Calculated properties

tugtupite (Na4BeAlSi4O12Cl), valence-band holes by HSE06+SOC (remark: The holes are so heavy that they may hop rather than move in bands, which the calculation assumes) -> Seebeck coefficient at 900 K (doping 1e+18 per cm³) 839 μV/K, Seebeck coefficient at 900 K (doping 1e+19 per cm³) 641 μV/K, Seebeck coefficient at 900 K (doping 1e+20 per cm³) 442 μV/K, Seebeck coefficient at 900 K (doping 1e+21 per cm³) 242 μV/K
3R-CaGe2 (R-3m, #166), valence-band holes by r²SCAN+SOC (remark: The undoped crystal's own electrons and holes change the coefficient by 10 μV/K or more up to 10²⁰ per cm³ at 300 K, up to 10²⁰ at 600 K and up to 10²⁰ at 900 K, and the second set's often at heavier doping and lower temperature too. Those values, of which some even have their sign reversed, hang on the overlap, and on giving electrons and holes the same relaxation time. r2SCAN can close a real gap) -> Seebeck coefficient at 900 K (doping 1e+18 per cm³) -51 μV/K, Seebeck coefficient at 900 K (doping 1e+19 per cm³) -51 μV/K, Seebeck coefficient at 900 K (doping 1e+20 per cm³) -47 μV/K, Seebeck coefficient at 900 K (doping 1e+21 per cm³) 19 μV/K
Bi4GeTe7 (P-3m1, #164), valence-band holes by HSE06+SOC -> Seebeck coefficient at 900 K (doping 1e+20 per cm³) 160 μV/K
α-Hg2MoO4 (C2/c, #15), valence-band holes by HSE06+SOC -> Seebeck coefficient at 900 K (doping 1e+18 per cm³) 707 μV/K, Seebeck coefficient at 900 K (doping 1e+19 per cm³) 509 μV/K, Seebeck coefficient at 900 K (doping 1e+20 per cm³) 315 μV/K, Seebeck coefficient at 900 K (doping 1e+21 per cm³) 138 μV/K
TbBi (Fm-3m), holes by hybrid DFT (HSE06) -> Seebeck coefficient at 900 K (doping 1e+18 per cm³) -13 μV/K, Seebeck coefficient at 900 K (doping 1e+19 per cm³) -13 μV/K, Seebeck coefficient at 900 K (doping 1e+20 per cm³) -11 μV/K, Seebeck coefficient at 900 K (doping 1e+21 per cm³) 12 μV/K
CdAlSbTe (R3m, #160), valence-band holes by r²SCAN+SOC -> Seebeck coefficient at 900 K (doping 1e+18 per cm³) 594 μV/K, Seebeck coefficient at 900 K (doping 1e+19 per cm³) 398 μV/K, Seebeck coefficient at 900 K (doping 1e+20 per cm³) 220 μV/K, Seebeck coefficient at 900 K (doping 1e+21 per cm³) 88 μV/K
GaV3O9 (C2/c, #15), mobile electrons by HSE06+SOC -> Seebeck coefficient at 900 K (doping 1e+18 per cm³) -771 μV/K, Seebeck coefficient at 900 K (doping 1e+19 per cm³) -573 μV/K, Seebeck coefficient at 900 K (doping 1e+20 per cm³) -374 μV/K, Seebeck coefficient at 900 K (doping 1e+21 per cm³) -176 μV/K
SnSiF6 (Fm-3m), holes by r²SCAN+SOC -> Seebeck coefficient at 900 K (doping 1e+18 per cm³) 832 μV/K, Seebeck coefficient at 900 K (doping 1e+19 per cm³) 633 μV/K, Seebeck coefficient at 900 K (doping 1e+20 per cm³) 435 μV/K, Seebeck coefficient at 900 K (doping 1e+21 per cm³) 233 μV/K
NaGaCl4 (P212121, #19), mobile electrons by HSE06+SOC -> Seebeck coefficient at 900 K (doping 1e+18 per cm³) -553 μV/K, Seebeck coefficient at 900 K (doping 1e+19 per cm³) -356 μV/K, Seebeck coefficient at 900 K (doping 1e+20 per cm³) -172 μV/K
SrIrP (P213), electrons by r²SCAN+SOC (remark: The undoped crystal's own electrons and holes change the coefficient by 10 μV/K or more up to 10²¹ per cm³ at 300 K, up to 10²¹ at 600 K and up to 10²¹ at 900 K, and the second set's often at heavier doping and lower temperature too. Those values, of which some even have their sign reversed, hang on the overlap, and on giving electrons and holes the same relaxation time. r2SCAN can close a real gap. HSE06 gives these bands no gap) -> Seebeck coefficient at 900 K (doping 1e+18 per cm³) 9 μV/K, Seebeck coefficient at 900 K (doping 1e+19 per cm³) 9 μV/K, Seebeck coefficient at 900 K (doping 1e+20 per cm³) 9 μV/K, Seebeck coefficient at 900 K (doping 1e+21 per cm³) 7 μV/K
HgTiO3 (R-3c), holes by HSE06+SOC -> Seebeck coefficient at 900 K (doping 1e+18 per cm³) 794 μV/K, Seebeck coefficient at 900 K (doping 1e+19 per cm³) 596 μV/K, Seebeck coefficient at 900 K (doping 1e+20 per cm³) 398 μV/K, Seebeck coefficient at 900 K (doping 1e+21 per cm³) 210 μV/K
PbZrO4 (I41md), electrons by r²SCAN+SOC -> Seebeck coefficient at 900 K (doping 1e+18 per cm³) -486 μV/K, Seebeck coefficient at 900 K (doping 1e+19 per cm³) -291 μV/K, Seebeck coefficient at 900 K (doping 1e+20 per cm³) -122 μV/K
CaGaTaO5 (C2/c, #15), valence-band holes by HSE06+SOC -> Seebeck coefficient at 900 K (doping 1e+18 per cm³) 812 μV/K, Seebeck coefficient at 900 K (doping 1e+19 per cm³) 613 μV/K, Seebeck coefficient at 900 K (doping 1e+20 per cm³) 415 μV/K, Seebeck coefficient at 900 K (doping 1e+21 per cm³) 218 μV/K
BaHf(PO4)2 (C2/m), holes by HSE06+SOC -> Seebeck coefficient at 900 K (doping 1e+18 per cm³) 832 μV/K, Seebeck coefficient at 900 K (doping 1e+19 per cm³) 634 μV/K, Seebeck coefficient at 900 K (doping 1e+20 per cm³) 435 μV/K, Seebeck coefficient at 900 K (doping 1e+21 per cm³) 239 μV/K
Rb3Nb(O2)4 (I-42m), electrons by HSE06+SOC -> Seebeck coefficient at 900 K (doping 1e+18 per cm³) -726 μV/K, Seebeck coefficient at 900 K (doping 1e+19 per cm³) -527 μV/K, Seebeck coefficient at 900 K (doping 1e+20 per cm³) -329 μV/K, Seebeck coefficient at 900 K (doping 1e+21 per cm³) -133 μV/K
Ba4Nb2O9 (P-3m1, #164), mobile electrons by HSE06+SOC -> Seebeck coefficient at 900 K (doping 1e+18 per cm³) -767 μV/K, Seebeck coefficient at 900 K (doping 1e+19 per cm³) -568 μV/K, Seebeck coefficient at 900 K (doping 1e+20 per cm³) -370 μV/K, Seebeck coefficient at 900 K (doping 1e+21 per cm³) -173 μV/K
BaZnSn2F8 (P-1, #2), mobile electrons by r²SCAN+SOC -> Seebeck coefficient at 900 K (doping 1e+18 per cm³) -755 μV/K, Seebeck coefficient at 900 K (doping 1e+19 per cm³) -557 μV/K, Seebeck coefficient at 900 K (doping 1e+20 per cm³) -361 μV/K, Seebeck coefficient at 900 K (doping 1e+21 per cm³) -178 μV/K
Hf2TeS6 (C2/m, #12), valence-band holes by r²SCAN+SOC (remark: The undoped crystal's own electrons and holes change the coefficient by 10 μV/K or more up to 10¹⁸ per cm³ at 900 K, and the second set's often at heavier doping and lower temperature too. Those values hang on the gap, and on giving electrons and holes the same relaxation time. r2SCAN usually makes a gap too narrow. HSE06 gives these bands a gap of 1.75 eV) -> Seebeck coefficient at 900 K (doping 1e+18 per cm³) 719 μV/K, Seebeck coefficient at 900 K (doping 1e+19 per cm³) 530 μV/K, Seebeck coefficient at 900 K (doping 1e+20 per cm³) 332 μV/K, Seebeck coefficient at 900 K (doping 1e+21 per cm³) 138 μV/K
anti-Ruddlesden–Popper Ca4Bi2O, valence-band holes by r²SCAN+SOC (remark: The undoped crystal's own electrons and holes change the coefficient by 10 μV/K or more up to 10¹⁸ per cm³ at 900 K, and the second set's often at heavier doping and lower temperature too. Those values hang on the gap, and on giving electrons and holes the same relaxation time. r2SCAN usually makes a gap too narrow. HSE06 gives these bands a gap of 0.87 eV) -> Seebeck coefficient at 900 K (doping 1e+18 per cm³) 345 μV/K, Seebeck coefficient at 900 K (doping 1e+19 per cm³) 339 μV/K, Seebeck coefficient at 900 K (doping 1e+20 per cm³) 163 μV/K
La5YN6 (C2/m), electrons by r²SCAN+SOC (remark: The undoped crystal's own electrons and holes change the coefficient by 10 μV/K or more up to 10¹⁸ per cm³ at 300 K, up to 10¹⁹ at 600 K and up to 10²⁰ at 900 K, and the second set's often at heavier doping and lower temperature too. Those values hang on the gap, and on giving electrons and holes the same relaxation time. r2SCAN usually makes a gap too narrow. HSE06 gives these bands a gap of 0.74 eV) -> Seebeck coefficient at 900 K (doping 1e+18 per cm³) -125 μV/K, Seebeck coefficient at 900 K (doping 1e+19 per cm³) -143 μV/K, Seebeck coefficient at 900 K (doping 1e+20 per cm³) -184 μV/K, Seebeck coefficient at 900 K (doping 1e+21 per cm³) -72 μV/K
NO3Br (P212121, #19), valence-band holes by HSE06+SOC -> Seebeck coefficient at 900 K (doping 1e+18 per cm³) 747 μV/K, Seebeck coefficient at 900 K (doping 1e+19 per cm³) 549 μV/K, Seebeck coefficient at 900 K (doping 1e+20 per cm³) 353 μV/K, Seebeck coefficient at 900 K (doping 1e+21 per cm³) 172 μV/K
Sb2Se3 (Fdd2, #43), valence-band holes by r²SCAN+SOC (remark: The undoped crystal's own electrons and holes change the coefficient by 10 μV/K or more up to 10¹⁸ per cm³ at 300 K, up to 10¹⁹ at 600 K and up to 10²⁰ at 900 K, and the second set's often at heavier doping and lower temperature too. Those values, of which some even have their sign reversed, hang on the gap, and on giving electrons and holes the same relaxation time. r2SCAN usually makes a gap too narrow. HSE06 gives these bands a gap of 0.39 eV) -> Seebeck coefficient at 900 K (doping 1e+18 per cm³) -22 μV/K, Seebeck coefficient at 900 K (doping 1e+19 per cm³) 59 μV/K, Seebeck coefficient at 900 K (doping 1e+20 per cm³) 236 μV/K, Seebeck coefficient at 900 K (doping 1e+21 per cm³) 113 μV/K
SbSe2 (C2/m), holes by r²SCAN+SOC (remark: The undoped crystal's own electrons and holes change the coefficient by 10 μV/K or more up to 10¹⁹ per cm³ at 900 K, and the second set's often at heavier doping and lower temperature too. Those values hang on the gap, and on giving electrons and holes the same relaxation time. r2SCAN usually makes a gap too narrow. HSE06 gives these bands a gap of 1.14 eV) -> Seebeck coefficient at 900 K (doping 1e+18 per cm³) 238 μV/K, Seebeck coefficient at 900 K (doping 1e+19 per cm³) 529 μV/K, Seebeck coefficient at 900 K (doping 1e+20 per cm³) 347 μV/K, Seebeck coefficient at 900 K (doping 1e+21 per cm³) 154 μV/K
alpha-P3N5 (C2/c, #15), mobile electrons by r²SCAN+SOC -> Seebeck coefficient at 900 K (doping 1e+18 per cm³) -724 μV/K, Seebeck coefficient at 900 K (doping 1e+19 per cm³) -526 μV/K, Seebeck coefficient at 900 K (doping 1e+20 per cm³) -328 μV/K, Seebeck coefficient at 900 K (doping 1e+21 per cm³) -133 μV/K